Simulation summary

r2SCAN+rVV10 run on trigonal CoGa2VTe6 in #156 finished: magnetization M = 0.00 μ_B/atom
the study of doping limits (r2SCAN, against HSE06's band edges) run on chalcopyrite copper aluminum sulfide finished: p-type dopability limit above the valence band edge = -0.28 eV, EC − EF at the n-type doping limit = 1.48 eV
r2SCAN run on monoclinic Fe3PdPt6 in #11 finished: average volume per atom = 14.5 Å³ per atom
DD-RSH-CAM run on orthorhombic LaInS3 in #62, Sn at the In position (remark: further charges may be stable) finished: transition level ε(+/−) measured from the VBM = 1.58 eV, transition level ε(+/−) measured down from the CBM = 0.38 eV
r2SCAN+U+rVV10 run on trigonal CsMnAcBr6 in #163 finished: average volume per atom = 41.2 Å³ per atom
r2SCAN run on orthorhombic Y3Pt4Ge4 in #71 finished: shortest Pt–Ge bond length = 2.52 Å, shortest Y–Ge bond length = 2.98 Å
r2SCAN run on Hf3VC2As2 in P3m1 finished: G-modulus = 111 GPa, tensile modulus = 273 GPa, Poisson ratio (ν) = 0.23, density = 10.6 g cm⁻³, hydrostatic bulk modulus = 166 GPa, universal anisotropy index (5G_V/GR + KV/KR − 6) = 0.52
r2SCAN+rVV10 run on monoclinic Ba2HOAt in #12, temperature: 300 K finished: median vg (heat carriers, lowest-κ direction) = 1.0 km/s, median lifetime of phonons carrying heat along the worst-conducting direction = 11 ps
r2SCAN+rVV10 with HSE06 band edges run on AlB2-type yttrium disilicide (10-10)/orthorhombic Bi2TeO6 (111) (remark: this method failed a lab check: a barrier's change between two metals on one substrate) finished: barrier height ΦBn = 0.07 eV, barrier height ΦBp = 2.90 eV
r2SCAN run on orthorhombic Y4O4S3 in #38 finished: gravimetric heat capacity at constant volume (298 K) = 0.446 J/g·K
r2SCAN+U run on tetragonal ZnNi3O4 in #139 finished: density = 6.83 g cm⁻³, E_compound − E_competing phases = 28 meV atom⁻¹
r2SCAN run on orthorhombic URe2 finished: DOS(EF) = 1.19 per eV per atom